Formula	Space group	Case	Theory	Tensile surface stress τ averaged over in-plane directions [N/m]
GePtY	Pnma	(101) surface, top layer Y₂PtGe, then Pt	r2SCAN	0.8
scheelite-type NaO₄Re	-	(101) surface, top layer Na, then O	r2SCAN	0.0
CuF₄Zn	C2/c	(010) surface, top layer 4 F, then Zn	r2SCAN	0.4
BiLa₂N	P4/nmm	(101) surface, top layer Bi, then La	r²SCAN+rVV10	0.9
B2 FeRh	-	(111) surface, top layer half a layer of Fe, then Rh	r2SCAN	1.3
L10 IrNb	-	(101) surface, top layer IrNb, then IrNb	r2SCAN	4.2
CdEuPd	Pnma	(210) surface, top layer Pd, then Eu	r2SCAN	0.6
PtSnTe	P2₁3	(100) surface, top layer SnTe, then 2 Pt	r2SCAN	-1.1